DFT results

## CaAu2GaAl, (100) film, about 8 Å thick, with In for the outermost Al
HSEsol+SOC results
near-Fermi-level density of states (DOS, window half-width ≈ 0.2 eV): 0.432 states/eV per atom

## trigonal VNbTa$_4$C$_3$ [#156]
MACE-MPA-0 (machine-learned potential) results
G$_{VRH}$: 105.8 GPa
aggregate Young's modulus Y (VRH): 279.5 GPa
second-order elastic constant C$_{11}$: 449.4 GPa
second-order elastic constant C$_{12}$: 160.0 GPa
second-order elastic constant C$_{13}$: 168.5 GPa
second-order elastic constant C$_{33}$: 452.9 GPa

## triclinic BiLaSrBaO$_6$(1$\bar{1}$2) surface [#2], top layer O, then 2 O and O
r²SCAN results
E$_{surf}$: 0.89 J m⁻²

## hexagonal aluminum diboride [#191]
GGA-PBEsol results
crystal density: 3.18 g cm⁻³
formation energy ΔE$_{cp}$ relative to the most competing phases: 2 meV atom⁻¹
DOS(E$_F$): 0.12 per eV per atom
measured: density = 3.19 g/cm³ (298 K)